crystal  symmetry  theory  result
orthorhombic Sn3PbO8  Immm, no. 71  r2SCAN  cell volume (Z = 2) 302.7 Å³
rhombohedral ScIn2AlO6  R3, no. 146  MACE-MPA-0+D3(BJ) (machine-learned potential)  cell volume (hexagonal axes, Z = 3) 343.5 Å³
austenitic Ni2MnGa  -  r2SCAN  cell volume 192.1 Å³; number of atoms in the cell 16
orthorhombic In2AlSb3  Imm2, no. 44  r2SCAN  cell volume (Z = 2) 397.9 Å³; volume per atom 33.16 Å³
hexagonal RuTaCN  P6_3mc, no. 186  r2SCAN  cell volume (Z = 2) 100.6 Å³; volume per atom 12.57 Å³
rhombohedral Cd3BeS3Se  R3m, no. 160  r2SCAN  cell volume (hexagonal axes) 551.7 Å³; number of formula units Z 3
tetragonal YAu3P  P4mm, no. 99  PET-OMat-S (machine-learned potential)  cell volume (Z = 1) 99.56 Å³
hexagonal cadmium sulfide  -  LDA  cell volume (4 atoms) 96.25 Å³; volume per atom 24.06 Å³
BiGaO3  Ia-3  r2SCAN  cell volume 2157 Å³; number of formula units Z 32; volume per atom 13.48 Å³
rhombohedral ordered GaTe0.5S0.5  R-3m, no. 166  r2SCAN  cell volume (hexagonal axes) 256.9 Å³; number of atoms in the cell 12
hexagonal PbCdSSe  P6_3mc, no. 186  LDA  cell volume (Z = 2) 216.8 Å³
Ru2CTe  Pmn21  PBE  cell volume (8 atoms) 125.2 Å³